CuAlTe₂ in R3m, #160 (+3% uniaxial deformation along [1-100]) was studied in r2SCAN-L, where its electronic density of states near the Fermi level (within about 0.2 eV) equals 0.089 states/eV per atom, its strain energy equals 4.433 meV/atom and its stress along the uniaxial loading direction (positive for tension) equals 1.782 GPa.
Within r²SCAN, HfTiNb₈ in Cmmm, #65 (+4.5% biaxial strain in (010), no Poisson relaxation) is found to have an electronic density of states near the Fermi level (within about 0.2 eV) of 1.576 states/eV per atom.
Within HSE03, Ti2CuAg3 in P-6m2 is found to have an electronic density of states near the Fermi level (within about 0.2 eV) of 0.636 states/eV per atom.
CoAuSn₄ in P4/mmm, #123 was studied in HSE03, where its electronic density of states near the Fermi level (within about 0.2 eV) equals 0.466 states/eV per atom.
NbRuN in P4/nmm was studied in r2SCAN+rVV10, where its electronic density of states near the Fermi level (within about 0.2 eV) equals 0.660 states/eV per atom.
TiSe₂ in P6₃mc, #186 (+1.6% biaxial strain in (0001), no Poisson relaxation) was studied in r2SCAN+D3(BJ), where its electronic density of states near the Fermi level (within about 0.2 eV) equals 0.234 states/eV per atom, its strain energy equals 4.688 meV/atom and its direction-averaged in-plane stress σip (positive for tension) equals 2.223 GPa.
Within r2SCAN+SOC, TiPdCoGa in F-43m, #216 is found to have an electronic density of states near the Fermi level (within about 0.2 eV) of 0.336 states/eV per atom, a maximum local spin moment of 1.632 μB and a magnitude of the largest atomic orbital magnetic moment of 0.046 μB.
Within OFR2, Nb3W3AlSn in R3 is found to have an electronic density of states near the Fermi level (within about 0.2 eV) of 0.534 states/eV per atom.
ZrTaC in C2/m, #12 was studied in HSE, where its electronic density of states near the Fermi level (within about 0.2 eV) equals 0.393 states/eV per atom.
IrAgCu2 in P4/mmm (at 2.5 GPa) was studied in HISS, where its electronic density of states near the Fermi level (within about 0.2 eV) equals 0.547 states/eV per atom and its mean carrier speed at the Fermi energy equals 5.475 10⁵ m/s.
Within r²SCAN, Ba₄SiGe₃ in Cm, #8 is found to have an electronic density of states near the Fermi level (within about 0.2 eV) of 0.283 states/eV per atom.
Within HSE, BaCo₂Sn₂ in I4/mmm, #139 (using the BaIr₂Sn₂ cell parameters) (remark: doubtful: the run may have ended in a false, metastable or unconverged electronic or spin state) is found to have an electronic density of states near the Fermi level (within about 0.2 eV) of 0.383 states/eV per atom, a degree of spin polarisation around EF of -36.97 % and a maximum local spin moment of 2.364 μB.
NiGaAl in F-43m (on the lattice of CuGaAl) was studied in DFT-LDA, where its electronic density of states near the Fermi level (within about 0.2 eV) equals 0.423 states/eV per atom, its mean carrier speed at the Fermi energy equals 9.299 10⁵ m/s and its maximum local spin moment equals 0.000 μB.
Cd₄SnTe₅ in R-3m, #166 was studied in r²SCAN, where its electronic density of states near the Fermi level (within about 0.2 eV) equals 0.167 states/eV per atom.
Within BLYP, hexagonal PtSn (+0.75% isotropic strain within the (11-20) plane) is found to have an electronic density of states near the Fermi level (within about 0.2 eV) of 0.393 states/eV per atom and a mean carrier speed at the Fermi energy of 9.129 10⁵ m/s.
Within LAK, MoSi2-type Ti₂Pd (+1% uniaxial deformation along [001]) is found to have an electronic density of states near the Fermi level (within about 0.2 eV) of 0.599 states/eV per atom and a mean carrier speed at the Fermi energy of 4.473 10⁵ m/s.